According to DFT-PBEsol, zirconium vanadium carbide (ZrV2C3) [I4/mmm, #139] has a formation energy of -0.47 eV atom⁻¹.

At the DFT-PBEsol level, nickel cobalt silicide (NiCoSi2) [P4/mmm, #123] shows a formation energy of -0.47 eV atom⁻¹.